First-principles data

r²SCAN run on orthorhombic GaAl₁₄Ge [Amm2] finished: volume per atom = 16.1 Å^3/atom
r²SCAN run on CsKU2O7 [P4/mmm] finished: electron occupation of the 5p subshell per cesium atom = 5.9, cesium 5p band centre (filled states only, valence band top at zero) = -6.96 eV, electron occupation of the 3p subshell per potassium atom = 6.0, potassium 3p band centre (filled states only, valence band top at zero) = -11.99 eV, electron occupation of the 6d subshell per uranium atom = 1.7, uranium 6d band centre (filled states only, valence band top at zero) = -3.38 eV
r²SCAN run on tetragonal BaMgRh [P4/nmm] finished: minimum Mg–Rh interatomic distance = 2.73 Å, minimum Ba–Rh interatomic distance = 3.22 Å
HSE06 run on tetragonal AuPO₄ [I4̄] finished: calculated band gap Eg = 3.31 eV
r²SCAN+U+rVV10 run on trigonal Cs₂NaMnI₆ [P3̄m1] finished: μ_Mn = 4.41 μ_B, μ_I = -0.07 μ_B
PBEsol run on ScAgS2 [P3m1] finished: bulk modulus K = 80 GPa
r²SCAN run on cubic Y₄NiAl₁₂ [Im3̄m] finished: unscreened free-carrier plasma energy ħω_p = 3.25 eV, lowest plasmon energy ħω_pl = 15.03 eV, localised surface plasmon Q factor (−ε1/ε2) for 633 nm light = 0.00, solar absorptivity of the opaque material = 39 %, luminous transmittance of a 10 nm thick film = 17 %, absorptive part ε2 of the interband dielectric function averaged from 800 to 2500 nm = 44
r²SCAN+rVV10 run on hexagonal Rb₃TeSe₂ [P6̄2m] finished: volume per atom = 41.1 Å^3/atom
PBEsol run on monoclinic IrN₂ [P2₁/c], +0.5% uniaxial strain along [010] finished: electron effective mass = 1.41 mₑ
PBE0 run on sinoite (Si₂N₂O), P(Si) defect finished: metastable (−2/−1) CTL above the VBM = 6.76 eV
SCAN run on trigonal B₄N₃As [P3m1], -1.2% biaxial strain in the (0001) plane finished: near-Fermi-level density of states (DOS, window half-width ≈ 0.2 eV) = 0.176 states/eV per atom
AM05 run on orthorhombic Cd₂Ag₃ [Immm], -4.5% uniaxial strain along [001], other dimensions held finished: near-Fermi-level density of states (DOS, window half-width ≈ 0.2 eV) = 0.275 states/eV per atom, E_strained − E_unstrained = 20.72 meV/atom, σ (uniaxial, tension positive) = -8.425 GPa
PBEsol+DMFT run on orthorhombic Zr₂TiCu₂In₃ [Amm2] finished: highest long-lived on-site d-electron moment in the paramagnetic (PM) phase = 0.445 μ_B, instantaneous d-shell moment (maximum over sites) = 1.704 μ_B, m*/m_band = 1.227
LDA run on monoclinic Cu₂In [C2/c], +1.2% biaxial strain in the (010) plane finished: calculated band gap Eg = 0.00 eV
r²SCAN run on hexagonal ScAl₃ [P6₃/mmc] finished: reflectance at 450 nm = 59 %, reflectance at 550 nm = 61 %, reflectance at 633 nm = 59 %, reflectance at 650 nm = 58 %
r²SCAN run on orthorhombic Mg₂Ni₄Ga₃ [Cmce] finished: mean Bader charge on magnesium atoms = 1.60 e, mean Bader charge on nickel atoms = -0.74 e, mean Bader charge on gallium atoms = -0.09 e